Computed values

crystal & symmetry & case & method & result \\
\hline
LaTiNbO6 & C2 & La 3d5/2 core level & DFT-HSE06 & binding energy from the valence band top 827.18 eV \\
delafossite NbCuN$_{2}$ & - & Nb 3d core level, reference: niobium, in space group 229 & DFT-r2SCAN & binding energy from the valence band top 205.04 eV; binding energy shift 2.74 eV; initial state part of the shift 2.08 eV; screening part of the shift 0.65 eV \\